DFT results

1. rhombohedral indium gallium oxide (InGaO₃) [R3c]: PBE conventional cell volume (hexagonal axes) 346.0 Å³, number of atoms in the cell 30
2. cubic barium iron lead oxide (Ba₂FePbO₆) [Fm-3m]: r2SCAN (remark: not the ground state) volume of the conventional unit cell (Z = 4) 554.5 Å³
3. tetragonal BaCd₂Sn₂ intermetallic [I4/mmm]: r2SCAN volume of the conventional unit cell (10 atoms) 293.9 Å³, volume per atom 29.39 Å³
4. monoclinic silver plutonium bromide (AgPuBr₄) [C2/m]: r2SCAN+rVV10 cell volume V 371.8 Å³, number of atoms in the cell 12
5. Ga2AlSb3 [I-4m2]: PET-OMAD-S+D3(BJ) (machine-learned potential) unit cell volume (Z = 2) 332.9 Å³, volume per atom 27.74 Å³
6. rhombohedral hafnium lead carbide (Hf₂Pb₂C) [R-3m]: vdW-DF-cx volume of the conventional unit cell (hexagonal axes, 15 atoms) 306.1 Å³
7. rhombohedral ordered Si₀.₇₅Ge₀.₂₅O₂ [R-3]: rev-vdW-DF2 cell volume (hexagonal axes, 36 atoms) 280.5 Å³
8. LuGe2 [Cmcm]: r2SCAN cell volume (12 atoms) 241.0 Å³
9. rhombohedral AgCd₂Ga intermetallic [R3m]: PBEsol cell volume V (hexagonal axes) 225.6 Å³, number of formula units Z 3
10. Hg3V2O6 [C2/m]: r2SCAN unit cell volume (22 atoms) 368.3 Å³
11. cubic YPd₂Zn intermetallic [Fm-3m]: r2SCAN conventional cell volume (16 atoms) 283.3 Å³
12. orthorhombic AgTaWMo intermetallic [Cmm2]: HSE06 cell volume V (8 atoms) 132.3 Å³